Calculations on Ru$_8$Ga (I4/mmm) with r²SCAN+rVV10 yield a unit cell volume of 244.2 Å³ and a number of atoms in the cell of 18.